Ni2Mn (I41/amd) by DFT-r2SCAN -> formation enthalpy -0.19 eV/atom